Compound, Space group, Case, Functional, Remark, Result, measured
magnetite (Fe3O4), Fd-3m, +1% uniaxial strain along [110], HSE06, -, net spin moment 0.6 Bohr magnetons per atom, "unstrained Fe3O4 (inverse spinel, Fd-3m): saturation moment per atom = 0.586 μB (low temperature)"
corundum-type vanadium sesquioxide, R-3c, -, PBEsol, doubtful, lowest optical-branch frequency at the BZ center (negative for an imaginary mode) 228.2 cm⁻¹, -
GaSiSe3, C2/m, -, r²SCAN+rVV10, -, main component Vzz of the EFG tensor at Ga -5.56 ×10²¹ V/m²; Ga quadrupolar asymmetry parameter ηQ 0.01; magnitude of the Ga quadrupole coupling constant 23.0 MHz; frequency of the uppermost Ga NQR line 11.5 MHz; main component Vzz of the EFG tensor at Si -0.55 ×10²¹ V/m²; Si quadrupolar asymmetry parameter ηQ 0.16, -
CoMn₂S₄, C2/m, -, r²SCAN+SOC, -, magneto-crystalline anisotropy energy density K_MCA 0.45 MJ/m³; magnetocrystalline anisotropy (MCA) 0.11 meV per magnetic atom; magnetic anisotropy field HK 2.2 T; magnetic hardness parameter κ 1.48; theoretical (BH)_max 51 kJ/m³; spin magnetization 0.51 T, -